| formula | space group | functional | remark | net moment per formula unit [μB] |
|---|---|---|---|---|
| HgNiPt$_{4}$ | P4/mmm | GAM | doubtful; another spin order may be lower | 1.72 |
| Bi2SCl | R-3m | r²SCAN+rVV10 | - | 0.00 |
| PtFe$_{8}$Mn | Cmmm | HLE17 | another spin order may be lower | 25.55 |
| Pt2Cu2BeSi | P4/mmm | r2SCAN | - | 0.00 |
| KBa$_{2}$CoO$_{6}$ | Ibam | r²SCAN+U | - | 0.00 |
| TiF$_{3}$Cl | Pm$\bar{3}$m | LAK | doubtful: the run may have ended in a false, metastable or unconverged electronic or spin state | 0.45 |
| PtMn$_{2}$W | P4/mmm | WC | another spin order may be lower | 1.83 |
| NbInF$_{6}$ | Fm$\bar{3}$m | HSE06 | - | 0.00 |
| ScKH$_{2}$As$_{2}$O$_{8}$ | C2/c | r²SCAN+rVV10 | - | 0.00 |
| AlTl$_{2}$Ca$_{7}$O$_{2}$ | Amm2 | vdW-DF-cx | - | 0.00 |
| RhP | Pbca | r²SCAN+rVV10 | - | 0.00 |
| Rh$_{5}$RuFe$_{2}$ | Pbam | r2SCAN | - | 0.00 |
| Sn$_{4}$CuTi$_{2}$ | P4/mbm | r2SCAN | - | 0.00 |
| Zr4BeB3N2 | R3m | r2SCAN | - | 0.00 |
| Co3Sn2S2 | R-3m | LDA | - | 0.79 |
| Co$_{5}$Si | P$\bar{3}$m1 | PBEsol | - | 6.53 |